First-principles data

Ti2NbZn (P4/mmm), double counting: fixed, bands: r2scan, kelvin: 600 by r2SCAN+DMFT at 600 K with a fixed double counting, paramagnetic => gap in the paramagnetic DMFT spectral function 0.0 eV, DMFT mass renormalization 1.14